We ran HSE06 on Cs3AuC4 (I-4m2) and found that its computed energy band gap is 3.29 eV. When Rb6HgTe4 (P6_3mc) is calculated with HSE06, the computed energy band gap is 1.95 eV.